Calculated properties

## Be2HgZnS4 (Cm)
PBEsol results
calculated smallest valence-to-conduction band gap at the same k-point: 1.715 eV

## CuBSeS (Cc), at 600 K
r²SCAN results
cubic anharmonic force as a percentage of the harmonic force at classical thermal displacements: 22
percentage contribution of four-phonon processes to the scattering of heat-carrying phonons: 10
tunnelling contribution as a percentage of thermal conductivity: 6